Computed values

With r2SCAN + spin-orbit coupling, we obtain for n-type conduction in tetragonal CdZnGe2As4 (space group No. 82) (remark: The undoped crystal's own electrons and holes change the coefficient by 10 μV/K or more up to 10¹⁸ per cm³ at 600 K and up to 10¹⁸ at 900 K, and the second set's often at heavier doping and lower temperature too. Those values hang on the gap, and on giving electrons and holes the same relaxation time. r2SCAN usually makes a gap too narrow. HSE06 gives these bands a gap of 0.69 eV) a 600 K Seebeck coefficient when doped to 1e+18 carriers per cubic centimeter of -164 uV/K and a 600 K Seebeck coefficient when doped to 1e+19 carriers per cubic centimeter of -77 uV/K.

With r2SCAN + spin-orbit coupling, we obtain for n-type conduction in tetragonal Ag2CdSnSe4 (space group No. 121) (remark: The undoped crystal's own electrons and holes change the coefficient by 10 μV/K or more up to 10¹⁸ per cm³ at 600 K and up to 10¹⁹ at 900 K, and the second set's often at heavier doping and lower temperature too. Those values hang on the gap, and on giving electrons and holes the same relaxation time. r2SCAN usually makes a gap too narrow. HSE06 gives these bands a gap of 0.65 eV) a 600 K Seebeck coefficient when doped to 1e+18 carriers per cubic centimeter of -122 uV/K and a 600 K Seebeck coefficient when doped to 1e+19 carriers per cubic centimeter of -100 uV/K.

With r2SCAN + spin-orbit coupling, we obtain for holes in the valence band of rhombohedral Bi2MgSnO6 (space group No. 146) a 600 K Seebeck coefficient when doped to 1e+18 carriers per cubic centimeter of 813 uV/K, a 600 K Seebeck coefficient when doped to 1e+19 carriers per cubic centimeter of 615 uV/K, a 600 K Seebeck coefficient when doped to 1e+20 carriers per cubic centimeter of 417 uV/K and a 600 K Seebeck coefficient when doped to 1e+21 carriers per cubic centimeter of 222 uV/K.

Calculations on holes in the valence band of tetragonal AgAlSiSe4 (space group No. 82) with r2SCAN + spin-orbit coupling yield a 600 K Seebeck coefficient when doped to 1e+18 carriers per cubic centimeter of 722 uV/K, a 600 K Seebeck coefficient when doped to 1e+19 carriers per cubic centimeter of 524 uV/K, a 600 K Seebeck coefficient when doped to 1e+20 carriers per cubic centimeter of 328 uV/K and a 600 K Seebeck coefficient when doped to 1e+21 carriers per cubic centimeter of 146 uV/K.

Calculations on electrons in Ca5Si2N6 (space group C2/m) with r2SCAN + spin-orbit coupling yield a 600 K Seebeck coefficient when doped to 1e+18 carriers per cubic centimeter of -644 uV/K, a 600 K Seebeck coefficient when doped to 1e+19 carriers per cubic centimeter of -446 uV/K, a 600 K Seebeck coefficient when doped to 1e+20 carriers per cubic centimeter of -251 uV/K and a 600 K Seebeck coefficient when doped to 1e+21 carriers per cubic centimeter of -87 uV/K.

With HSE06 + spin-orbit coupling, we obtain for electrons in BiCuZrS4 (space group Imma) a 600 K Seebeck coefficient when doped to 1e+18 carriers per cubic centimeter of -513 uV/K, a 600 K Seebeck coefficient when doped to 1e+19 carriers per cubic centimeter of -320 uV/K, a 600 K Seebeck coefficient when doped to 1e+20 carriers per cubic centimeter of -160 uV/K and a 600 K Seebeck coefficient when doped to 1e+21 carriers per cubic centimeter of -46 uV/K.

Calculations on holes in BiTeSe (space group C2/m) with r2SCAN + spin-orbit coupling (remark: The undoped crystal's own electrons and holes change the coefficient by 10 μV/K or more up to 10¹⁹ per cm³ at 300 K, up to 10²⁰ at 600 K and up to 10²⁰ at 900 K, and the second set's often at heavier doping and lower temperature too. Those values, of which some even have their sign reversed, hang on the gap, and on giving electrons and holes the same relaxation time. r2SCAN usually makes a gap too narrow. HSE06 gives these bands a gap of 0.04 eV) yield a 600 K Seebeck coefficient when doped to 1e+18 carriers per cubic centimeter of 35 uV/K, a 600 K Seebeck coefficient when doped to 1e+19 carriers per cubic centimeter of 88 uV/K, a 600 K Seebeck coefficient when doped to 1e+20 carriers per cubic centimeter of 222 uV/K and a 600 K Seebeck coefficient when doped to 1e+21 carriers per cubic centimeter of 99 uV/K.

With HSE06 + spin-orbit coupling, we obtain for holes in the valence band of monoclinic Ca(BF4)2 (space group No. 12) (remark: The holes are so heavy that they may hop rather than move in bands, which the calculation assumes) a 600 K Seebeck coefficient when doped to 1e+18 carriers per cubic centimeter of 879 uV/K, a 600 K Seebeck coefficient when doped to 1e+19 carriers per cubic centimeter of 680 uV/K, a 600 K Seebeck coefficient when doped to 1e+20 carriers per cubic centimeter of 482 uV/K and a 600 K Seebeck coefficient when doped to 1e+21 carriers per cubic centimeter of 284 uV/K.

With r2SCAN+U + spin-orbit coupling, we obtain for holes in Ba2Ni3O8 (space group C2/m) (remark: The undoped crystal's own electrons and holes change the coefficient by 10 μV/K or more up to 10¹⁸ per cm³ at 600 K and up to 10¹⁹ at 900 K, and the second set's often at heavier doping and lower temperature too. Those values hang on the gap, and on giving electrons and holes the same relaxation time. HSE06 gives these bands a gap of 2.23 eV) a 600 K Seebeck coefficient when doped to 1e+18 carriers per cubic centimeter of 740 uV/K, a 600 K Seebeck coefficient when doped to 1e+19 carriers per cubic centimeter of 565 uV/K, a 600 K Seebeck coefficient when doped to 1e+20 carriers per cubic centimeter of 367 uV/K and a 600 K Seebeck coefficient when doped to 1e+21 carriers per cubic centimeter of 170 uV/K.

With HSE06 + spin-orbit coupling, we obtain for holes in the valence band of monoclinic BaScF5 (space group No. 15) (remark: The holes are so heavy that they may hop rather than move in bands, which the calculation assumes) a 600 K Seebeck coefficient when doped to 1e+18 carriers per cubic centimeter of 874 uV/K, a 600 K Seebeck coefficient when doped to 1e+19 carriers per cubic centimeter of 675 uV/K, a 600 K Seebeck coefficient when doped to 1e+20 carriers per cubic centimeter of 477 uV/K and a 600 K Seebeck coefficient when doped to 1e+21 carriers per cubic centimeter of 280 uV/K.

With r2SCAN + spin-orbit coupling, we obtain for electrons in TiO(SO4) (space group Pnma) a 600 K Seebeck coefficient when doped to 1e+18 carriers per cubic centimeter of -732 uV/K, a 600 K Seebeck coefficient when doped to 1e+19 carriers per cubic centimeter of -533 uV/K, a 600 K Seebeck coefficient when doped to 1e+20 carriers per cubic centimeter of -334 uV/K and a 600 K Seebeck coefficient when doped to 1e+21 carriers per cubic centimeter of -127 uV/K.

With HSE06 + spin-orbit coupling, we obtain for holes in AgAuGa2Te4 (space group I-4) a 600 K Seebeck coefficient when doped to 1e+18 carriers per cubic centimeter of 493 uV/K, a 600 K Seebeck coefficient when doped to 1e+19 carriers per cubic centimeter of 306 uV/K, a 600 K Seebeck coefficient when doped to 1e+20 carriers per cubic centimeter of 149 uV/K and a 600 K Seebeck coefficient when doped to 1e+21 carriers per cubic centimeter of 57 uV/K.